Computed values

r2SCAN+rVV10 gives LiBr3·2H2O (P2/m) a net magnetic moment per f.u. of 0.00 Bohr magnetons.

PBEsol predicts that Co₅Cr (P4/mmm, tetragonal) (remark: another spin order may be lower) has a total spin moment per formula unit of 6.46 μB.

r2SCAN gives Co₂Si₇U₃ (Cmmm, orthorhombic) a total spin moment per formula unit of 0.00 μB.

HSEsol gives Br₃SbSr₃ (I4₁32, cubic) a net moment per formula unit of 0.00 μB.

r2SCAN+rVV10 gives SeSn₄Te₃ (Pm, monoclinic) a magnetic moment of 0.00 μB/formula unit.

r2SCAN+rVV10 predicts that HfO₅Sr₃ (P4/mbm, tetragonal) has a magnetic moment of 0.00 μB per formula unit.

r2SCAN+U predicts that Cu₈F₆₀MnTa₁₀ (P1̄, triclinic) (remark: the magnetic order is undecided) has a total spin moment of 5.00 μB per formula unit.

r2SCAN gives Fe3Co5 (P4/mmm) a total spin moment of 18.11 μB/formula unit.